Computed values

Au5Mo (P-62m, no. 189), +2% biaxial strain in the (0001) plane, other dimensions held; PBEsol+DMFT; Sommerfeld coefficient γ 25.638 mJ/(mol K²)